Formula; Space group; Case; Functional; Remark; Result; measured
NiAl12; Im-3; -; r2SCAN meta-GGA; -; "nickel electric field gradient (V_zz) 0.00 ×10²¹ V/m²; aluminum electric field gradient (V_zz) 0.40 ×10²¹ V/m²; EFG asymmetry (Al) 0.66; magnitude of the Al quadrupole coupling constant 1.42 MHz; position of the highest-frequency peak in the aluminum NQR spectrum 0.399 MHz"; -
orthorhombic ZnLaSiSb; Cmm2; -; r2SCAN+rVV10; -; ΔE_f -0.7 eV per atom; -
hexagonal MoTe2; P-6m2; -; r2SCAN+rVV10; -; "lattice parameter a 3.540 angstrom; lattice parameter c 22.00 angstrom; crystal density 7.325 g cm⁻³; mean NN distance 2.720 angstrom"; MoTe2 (P63/mmc): density 7780 kg/m³
trigonal In7Mg12Sr2; P-3; -; r2SCAN meta-GGA; -; "first-neighbor distance r(Mg–In) 2.93 angstrom; first-neighbor distance r(Sr–In) 3.52 angstrom"; -
triclinic SnCdCuAgSeS3; P1; -1.5% (010) biaxial strain; r2SCAN meta-GGA; without LO-TO splitting; highest phonon wavenumber at q = 0 (without LO–TO splitting) 322 cm-1; -
monoclinic CuLaSe2; P2/m; -; r2SCAN+rVV10; -; "lattice vibrational free energy at 50 K 22 meV atom⁻¹; lattice vibrational free energy at 100 K 17 meV atom⁻¹; lattice vibrational free energy at 200 K -8 meV atom⁻¹; lattice vibrational free energy at 298 K -44 meV atom⁻¹; lattice vibrational free energy at 600 K -200 meV atom⁻¹; lattice vibrational free energy at 1000 K -465 meV atom⁻¹"; -
cubic RuTaSb; F-43m; point defect Ge(Sb); r2SCAN with HSE06 band edges; -; "acceptor ionization energy (0/-1) 0.01 eV; (0/-1) defect level below the bottom of the conduction band 1.28 eV"; -
amorphous Al2O3-La2O3-Y2O3 (22 mol% La2O3 and 12 mol% Y2O3, balance Al2O3); -; -; r2SCAN+rVV10; a learned potential made the glass; "constant-volume specific heat (harmonic approximation, 500 K) 0.647 J/(g K); constant-volume specific heat (harmonic approximation, 600 K) 0.675 J/(g K)"; -
triclinic AgTl2LiF8; P-1; -; r2SCAN meta-GGA; -; "lithium electric field gradient (V_zz) -0.29 ×10²¹ V/m²; EFG asymmetry (Li) 0.71; magnitude of the Li quadrupole coupling constant 0.285 MHz; position of the highest-frequency peak in the lithium NQR spectrum 0.154 MHz; thallium electric field gradient (V_zz) -11.1 ×10²¹ V/m²; EFG asymmetry (Tl) 0.94"; -
tetragonal Ag3Sc2Ca; P4/mmm; -; r2SCAN meta-GGA; -; "free-carrier plasma energy without interband screening 4.65 eV; lowest principal unscreened plasma frequency 3.62 eV; lowest plasmon excitation energy 10.89 eV; LSPR quality factor −ε′/ε″ (λ = 633 nm) 0.47; solar absorptance of an opaque sample 38 %; fraction of daylight transmitted by a 10-nm-thick film 48 %"; -
monoclinic Mo2ZrO8; C2/m; point defect V(O), site multiplicity 4, Wyckoff letter i, coordinates 0.16, 0, 0.28; HSE06 hybrid DFT; further charges may be stable; "zero-phonon line for hole capture in charge state +1 3.51 eV; lattice relaxation energy for hole capture by the +1 charge state 1.21 eV; mean phonon energy ħω for hole capture at q = +1 87 meV; Huang–Rhys factor S (lower bound, hole capture, q = +1) 13.8; classical nonradiative hole-trapping barrier (defect charge +1 before capture) 1.10 eV; vertical emission energy for radiative hole capture by the +1 state 2.31 eV"; -
Nb2PtSe6; C2/m; -; r2SCAN+rVV10; -; total magnetic moment per atom 0.0 μB per atom; -